Computed values

* K3Ca2F7 [I4/mmm]: r²SCAN unit-cell volume 430.8 Å³, number of formula units Z 2
* AlCsMgP$_2$ [C2/m]: HSE unit-cell volume (Z = 4) 550.8 Å³, volume per atom 27.54 Å³
* AgLu$_{17}$O$_{32}$Sr$_6$ [P1]: HSE unit cell volume (56 atoms) 775.6 Å³
* sphalerite-type cadmium telluride: PET-OMat-S (machine-learned potential) conventional cell volume (Z = 4) 291.1 Å³, volume per atom 36.38 Å³
* Ga4Al2As3Bi3 [P3m1]: r²SCAN conventional cell volume 326.9 Å³, number of atoms in the cell 12
* IrAs$_2$ (iridium diarsenide) [P2/c]: r²SCAN unit-cell volume 425.3 Å³, number of formula units Z 8, volume per atom 17.72 Å³
* AlAsBiIn [R3m]: r2SCAN+D3(BJ) unit cell volume (hexagonal axes, 12 atoms) 356.4 Å³
* AsSb$_2$Te [R$\bar{3}$m]: HSE cell volume V (hexagonal axes) 326.4 Å³, number of atoms in the cell 12